Calculated properties

GaAs/GaAs0.75Sb0.25 on GaAs0.75Sb0.25(001) by HSE06 + spin-orbit coupling → electron barrier from GaAs into GaAs0.75Sb0.25 0.0294 eV, hole barrier from GaAs into GaAs0.75Sb0.25 -0.178 eV, calculated energy gap of GaAs 1.01 eV, calculated energy gap of GaAs0.75Sb0.25 0.863 eV
Hg0.4375Zn0.5625S/MgS0.25Se0.75 on ZnSe(001) by HSE06 + spin-orbit coupling → electron barrier from Hg0.4375Zn0.5625S into MgS0.25Se0.75 1.369 eV, calculated energy gap of Hg0.4375Zn0.5625S 1.719 eV, calculated energy gap of MgS0.25Se0.75 3.569 eV
junction between AlxGa1−xN (x = 0.0625) and In0.1875Al0.5Ga0.3125N, coherently strained to (0001)-oriented GaN by HSE06 + spin-orbit coupling → electron barrier from Al0.0625Ga0.9375N into In0.1875Al0.5Ga0.3125N -0.0526 eV, calculated energy gap of Al0.0625Ga0.9375N 3.35 eV, calculated energy gap of In0.1875Al0.5Ga0.3125N 3.37 eV
junction between AlxGa1−xAs (x = 0.5) and In0.125Al0.875As0.6875P0.3125, coherently strained to (001)-oriented GaAs by HSE06 + spin-orbit coupling → electron barrier from Al0.5Ga0.5As into In0.125Al0.875As0.6875P0.3125 -0.311 eV, hole barrier from Al0.5Ga0.5As into In0.125Al0.875As0.6875P0.3125 0.342 eV, calculated energy gap of Al0.5Ga0.5As 1.956 eV, calculated energy gap of In0.125Al0.875As0.6875P0.3125 1.988 eV